PBEsol+DMFT predicts that VN2S6 in R3 has a coefficient of the T-linear term in the electronic heat capacity of 12.663 mJ/(mol K²). DFT (r2SCAN) gives Ga3Ni2Mg2 in C2/m, #12 a distance to the convex hull of 0.0 meV per atom, a cohesive energy (E_coh) of 3.39 eV/atom, a density of states at the Fermi level of 0.28 per eV per atom, a band value of the electronic specific heat coefficient of 4.69 mJ/(mol K²) and a ρ_calc of 5.85 g/cm³. DFT (r2SCAN) predicts that gallium(III) phosphide (GaP) in Cmc21, #36 has a mean linear thermal expansivity at 300 K of 4.658 10⁻⁶/K, a Grüneisen parameter at 300 K of 0.691, a heat capacity at constant pressure (300 K) of 43.52 J/(mol K) and an entropy at 298.15 K of 51.24 J/(mol K). When GaP (F-43m) is measured, the Grüneisen parameter is 0.76 (high-temperature value, thermal expansion) and the standard entropy is 12.4 cal/(mol K) (298 K). When GaP (zincblende, F-43m) is measured, the linear thermal expansion coefficient is 5.3 10⁻⁶/K (single crystal, 300 K, n-type, 1-8e16 cm-3) and the heat capacity is 44.1 J/(mol K) (298.15 K). PBEsol+DMFT predicts that AlRh2Ta in P4/mmm, #123 (uniaxial [110] strain of -3%) has a coefficient of the T-linear term in the electronic heat capacity of 4.556 mJ/(mol K²). DFT (r2SCAN) gives Ti6NiGa2 in P-62m a distance to the convex hull of 0.0 meV per atom, a cohesive energy (E_coh) of 4.67 eV/atom, a density of states at the Fermi level of 0.55 per eV per atom, a band value of the electronic specific heat coefficient of 11.79 mJ/(mol K²) and a ρ_calc of 5.60 g/cm³. DFT (r2SCAN) predicts that GdCaO2 in R-3m, #166 has a distance to the convex hull of 111 meV per atom, a cohesive energy (E_coh) of 6.00 eV/atom, a density of states at the Fermi level of 0.26 per eV per atom, a band value of the electronic specific heat coefficient of 2.48 mJ/(mol K²) and a ρ_calc of 6.75 g/cm³. DFT (r2SCAN) gives Ni2Y2Ge3 in Cmcm, #63 a distance to the convex hull of 29 meV per atom, a cohesive energy (E_coh) of 4.93 eV/atom, a density of states at the Fermi level of 0.46 per eV per atom, a band value of the electronic specific heat coefficient of 7.56 mJ/(mol K²) and a ρ_calc of 6.97 g/cm³. DFT (r2SCAN) gives Pt2Ta in I4/mmm, #139 a distance to the convex hull of 0.0 meV per atom, a cohesive energy (E_coh) of 7.25 eV/atom, a density of states at the Fermi level of 0.38 per eV per atom, a band value of the electronic specific heat coefficient of 2.67 mJ/(mol K²), a ρ_calc of 19.57 g/cm³ and a DFT+SOC formation energy of -0.793 eV/atom. r2SCAN+rVV10 predicts that MnGe2Te4 in R-3m has a distance to the convex hull of 5 meV per atom, a cohesive energy (E_coh) of 3.30 eV/atom, a density of states at the Fermi level of 0.31 per eV per atom, a band value of the electronic specific heat coefficient of 5.18 mJ/(mol K²), a ρ_calc of 6.22 g/cm³ and a DFT+SOC formation energy of -0.207 eV/atom. PBEsol+DMFT predicts that TaCo2Ni in R-3m has a coefficient of the T-linear term in the electronic heat capacity of 12.880 mJ/(mol K²). DFT (r2SCAN) gives Fe4Pd15Bi in P4/mmm a distance to the convex hull of 12 meV per atom, a cohesive energy (E_coh) of 4.28 eV/atom, a density of states at the Fermi level of 0.42 per eV per atom, a band value of the electronic specific heat coefficient of 19.8 mJ/(mol K²), a ρ_calc of 11.26 g/cm³ and a DFT+SOC formation energy of -0.151 eV/atom. DFT (r2SCAN) predicts that Cu5Fe in C2/m, #12 has a distance to the convex hull of 85 meV per atom, a cohesive energy (E_coh) of 3.94 eV/atom, a density of states at the Fermi level of 0.48 per eV per atom, a band value of the electronic specific heat coefficient of 6.84 mJ/(mol K²) and a ρ_calc of 8.91 g/cm³. DFT (r2SCAN) predicts that Al5NbHf6 in Cmmm, #65 has a distance to the convex hull of 107 meV per atom, a cohesive energy (E_coh) of 5.55 eV/atom, a density of states at the Fermi level of 0.61 per eV per atom, a band value of the electronic specific heat coefficient of 17.3 mJ/(mol K²), a ρ_calc of 9.53 g/cm³ and a DFT+SOC formation energy of -0.332 eV/atom. DFT (r2SCAN) gives Ir4TiY2P3 in P-4m2, #115 a distance to the convex hull of 95 meV per atom, a cohesive energy (E_coh) of 6.29 eV/atom, a density of states at the Fermi level of 0.59 per eV per atom, a band value of the electronic specific heat coefficient of 13.9 mJ/(mol K²), a ρ_calc of 10.98 g/cm³ and a DFT+SOC formation energy of -1.115 eV/atom. DFT (r2SCAN) predicts that LaYO3 in P21/m has a constant-volume heat capacity at 50 K of 19.0 J/(mol K), a constant-volume heat capacity at 100 K of 48.0 J/(mol K), a constant-volume heat capacity at 200 K of 86.0 J/(mol K), a constant-volume heat capacity at 298 K of 103.0 J/(mol K), a constant-volume heat capacity at 600 K of 118.5 J/(mol K) and a constant-volume heat capacity at 1000 K of 122.5 J/(mol K). DFT (r2SCAN) predicts that Sc2AlB6 in Pbam has a distance to the convex hull of 0.0 meV per atom, a cohesive energy (E_coh) of 6.11 eV/atom, a density of states at the Fermi level of 0.16 per eV per atom, a band value of the electronic specific heat coefficient of 3.42 mJ/(mol K²) and a ρ_calc of 3.53 g/cm³. DFT (PBEsol) predicts that VTi3C4 in Pm-3m, #221 has a mean linear thermal expansivity at 300 K of 6.318 10⁻⁶/K, a Grüneisen parameter at 300 K of 1.774, a heat capacity at constant pressure (300 K) of 139.76 J/(mol K) and an entropy at 298.15 K of 103.28 J/(mol K). PBEsol+DMFT at 600 K with a fixed double counting gives Ti3Si in I-42m (double counting: fixed, bands: pbesol, kelvin: 600) a magnetic-ion contribution to the states at the poorer edge of the DMFT gap (0 if there is no gap or a wide band sets it) of 0.00 % and an electronic heat capacity coefficient by DMFT of 15.6 mJ/(mol K²). PBEsol+DMFT predicts that a (001)-oriented film of HfNiAs2 (roughly 13 angstroms thick, using the ordered phase's crystallographic axes, outermost arsenic atoms replaced by phosphorus) has a coefficient of the T-linear term in the electronic heat capacity of 3.984 mJ/(mol K²). r2SCAN+rVV10 gives EuV2O2F8 in P-1 a distance to the convex hull of 0.0 meV per atom, a cohesive energy (E_coh) of 5.24 eV/atom, a density of states at the Fermi level of 0.67 per eV per atom, a band value of the electronic specific heat coefficient of 20.5 mJ/(mol K²) and a ρ_calc of 4.43 g/cm³. a learned potential, harmonic, at constant volume, without any electrons' part, on a structure that the potential relaxed and DFT didn't predicts that double perovskite barium manganese tungstate (Ba2MnWO6) (element: Mn) has a harmonic heat capacity at 298 K by a learned potential of 203 J/(mol K). PET-OMAD-S (machine-learned potential) predicts that In3PAsSb in Cm has a lowest zone-center optical phonon frequency (negative if imaginary) of 45.96 cm^-1, a mean linear thermal expansivity at 300 K of 4.755 10⁻⁶/K, a Grüneisen parameter at 300 K of 0.554, a heat capacity at constant pressure (300 K) of 141.84 J/(mol K) and an entropy at 298.15 K of 235.26 J/(mol K). r2SCAN+rVV10 gives TaFeSe2 in P21/c, #14 a distance to the convex hull of 165 meV per atom, a cohesive energy (E_coh) of 5.22 eV/atom, a density of states at the Fermi level of 0.15 per eV per atom, a band value of the electronic specific heat coefficient of 1.44 mJ/(mol K²), a ρ_calc of 8.16 g/cm³ and a DFT+SOC formation energy of -0.553 eV/atom. DFT (r2SCAN) predicts that Sr2Pd3Si5 in Ibam has a distance to the convex hull of 0.0 meV per atom, a cohesive energy (E_coh) of 4.58 eV/atom, a density of states at the Fermi level of 0.32 per eV per atom, a band value of the electronic specific heat coefficient of 7.7 mJ/(mol K²) and a ρ_calc of 5.77 g/cm³.